HgCd3Se4 (space group P-43m)
functional: a search for surface states (r2SCAN+rVV10)
remark: may differ on a face or cut of like energy
computed extent of unoccupied surface states into the band gap: 0.00 eV
computed intrusion of filled surface bands into the bulk gap: 0.00 eV
computed energy range of the band gap covered by surface states: 0.00 eV